Computed values

TaRu5Si4 [P4/mmm], at 4 GPa / r2SCAN (remark: without LO-TO splitting) / top zone-centre optical mode 468 cm-1